Calculated properties

With DFT-r2SCAN, we obtain for SrCa2Ti2O7 (I4/mmm) a strongest infrared line of 50 cm-1, a strongest infrared line's intensity of 5312 km/mol, a total infrared intensity of 20292 km/mol and a highest polar longitudinal frequency of 791 cm-1.

Calculations on K2MnAuBr6 (I4/m) with r2SCAN+U+rVV10 shifted to the HSE06 gap yield a refractive index at long wavelengths of 2.31, an electronic permittivity of 5.32, a refractive index at 589 nm of 2.40, a birefringence at long wavelengths of 0.434, a birefringence at 589 nm of 0.765 and an onset of direct absorption at 1 per μm of 1.11 eV.

With DFT-PBEsol, we obtain for Ba3Ga3Ge2SbO14 (P321) a bulk modulus of 99 GPa.

With DFT-r2SCAN, we obtain for Zr5PtZn4 (P4/mmm) a volume of 18 Å³ per atom.

With r2SCAN with HSE06's shift, we obtain for a-Hf<sub>0.32</sub>Zr<sub>0.27</sub>Sr<sub>0.23</sub>Al<sub>0.18</sub>O<sub>x</sub> (remark: a learned potential made the glass) a computed Tauc gap of 5.355 eV and a refractive index at 633 nm of 1.948.

Calculations on NTiZr<sub>2</sub> (Immm) with DFT-r2SCAN yield a formation energy of -1.0 eV per atom.

With PET-OMat-S (machine-learned potential), we obtain for CoKTe<sub>2</sub> (R3m) (same cell size and shape as KCoSe<sub>2</sub>) a lowest optical phonon at the zone centre (negative if imaginary) of 133.7 cm⁻¹.

Calculations on the Te vacancy in ordered BeTe<sub>0.5</sub>Se<sub>0.5</sub> (I-42d) (at the chemical potential limit most favorable to the defect) with r2SCAN with HSE06 band edges yield a formation energy with Fermi level at valence band top (charge +2) of 0.48 eV, a formation energy with Fermi level at valence band top (charge +1) of 1.95 eV, a formation energy with Fermi level at valence band top (charge 0) of 3.63 eV, a formation energy with Fermi level at valence band top (charge -1) of 6.31 eV, a formation energy with Fermi level at valence band top (charge -2) of 8.49 eV and a formation energy with Fermi level at valence band top (charge -3) of 11.86 eV.

With DFT-r2SCAN, we obtain for CrGeOS (Cm) a field gradient Vzz (S) of -6.32 ×10²¹ V/m², a field gradient's asymmetry (S) of 0.68, a quadrupole coupling size (S) of 10.6 MHz and a highest NQR line (S) of 5.69 MHz.

Calculations on MgLa2TiO6 (C2/m) with DFT-HSE06 yield a formation energy of -3.4 eV per atom.

Calculations on Pb2ZrTiO6 (I4mm) with GW (G0W0 from r2SCAN) yield a quasiparticle weight at valence top of 0.77 and a quasiparticle weight at conduction bottom of 0.83.

Calculations on the (001) surface of Rb<sub>2</sub>UO<sub>2</sub>Cl<sub>4</sub>·2H<sub>2</sub>O (P-1) (top layer H (out of ClH), then OH, Cl (out of ClH) and Rb) with DFT-r2SCAN yield a tensile surface stress averaged over directions of 0.0 N/m.

Calculations on interstitial O in NO<sub>3</sub>PSr<sub>2</sub> (Pnma) with r2SCAN with HSE06 band edges yield a unpaired electrons (charge +1) of 1, a unpaired electrons (charge 0) of 0.00 and a unpaired electrons (charge -2) of 0.00.

Calculations on N<sub>2</sub>O<sub>6</sub>Sr (Pa-3) with r2SCAN + SOC yield a valence spin splitting of 0.00 meV, a valence spin splitting coefficient α of 0.00 eV Å, a conduction spin splitting of 0.00 meV and a conduction spin splitting coefficient α of 0.00 eV Å.

Calculations on Mg2SeBr2 (R-3m) with r2SCAN+rVV10 yield a formation energy of -1.6 eV per atom.

Calculations on AlBeNa<sub>3</sub>O<sub>8</sub>Si<sub>2</sub> (P2<sub>1</sub>2<sub>1</sub>2) with DFT-r2SCAN yield a mean on site force constant (Na) of 64 N/m, a mean on site force constant (Be) of 250 N/m, a mean on site force constant (Al) of 475 N/m, a mean on site force constant (Si) of 762 N/m and a mean on site force constant (O) of 326 N/m.

With PET-OMAD-S (machine-learned potential), we obtain for Cu<sub>3</sub>PS<sub>4</sub> (P-43m) a shear modulus (Hill average) of 33.52 GPa, a Young's modulus (Hill average) of 89.88 GPa, an elastic constant C11 of 121.2 GPa, an elastic constant C12 of 80.32 GPa, an elastic constant C44 of 46.73 GPa and a Poisson's ratio (Hill average) of 0.341.

Calculations on FeIr<sub>4</sub>Ti<sub>5</sub> (P4/mmm) with DFT-r2SCAN yield a magnetic moment of 0.1 μB per atom.

With DFT-r2SCAN, we obtain for ordered Hf<sub>0.5</sub>Ti<sub>0.5</sub>Fe (Fm-3m) a states at Fermi level with spin-orbit coupling of 0.16 per eV per atom and a cohesive energy with spin-orbit coupling of 5.12 eV/atom.

With HISS, we obtain for HgP<sub>2</sub>Rb<sub>4</sub> (R-3m) a lowest optical phonon at the zone centre (negative if imaginary) of 39.63 cm⁻¹.

Calculations on CaCo<sub>4</sub>Ga<sub>2</sub>La<sub>2</sub> (C2/m) with DFT-r2SCAN yield an elastic constant (C46) of 2.5 GPa.

Calculations on AlIn<sub>2</sub>Ni<sub>6</sub>Sn<sub>3</sub> (Pmm2) with DFT-r2SCAN yield a permittivity at 633 nm (ε1) of -6.9 and a permittivity at 633 nm (ε2) of 12.

Calculations on Rb2SrCd2S4 (C2/m) with r2SCAN+rVV10 yield a field gradient Vzz (Rb) of -0.44 ×10²¹ V/m², a field gradient's asymmetry (Rb) of 0.20, a quadrupole coupling size (Rb) of 1.41 MHz, a highest NQR line (Rb) of 0.708 MHz, a field gradient Vzz (Sr) of 8.00 ×10²¹ V/m² and a field gradient's asymmetry (Sr) of 0.18.

With r2SCAN+rVV10 with HSE06 band edges, we obtain for cubic CaF<sub>2</sub>(110) with a tetragonal MnPd(110) overlayer (remark: this method failed a lab check: a barrier's change between two metals on one substrate) an electron barrier of 2.98 eV and a hole barrier of 6.51 eV.